DFT results

Q: What does r2SCAN meta-GGA give for SrCuMg(PO4)2 in P-1?
A: The energy above hull is 11 meV/atom, the cohesive energy is 5.41 eV/atom and the density is 4.03 g/cm³.

Task: estimate the r2SCAN+U+rVV10 result for (NH4)2Co(H2P2O7)2·2H2O in P-1.
Answer: energy above hull 1 meV/atom and density 2.26 g/cm³

Task: estimate the r2SCAN meta-GGA result for Ba₃MoO₆ in #14.
Answer: energy above hull 23 meV/atom, cohesive energy 5.67 eV/atom and density 5.94 g/cm³

Task: estimate the r2SCAN meta-GGA result for CaLuAl₃O₇ in #4.
Answer: energy above hull 48 meV/atom, cohesive energy 6.49 eV/atom and density 4.62 g/cm³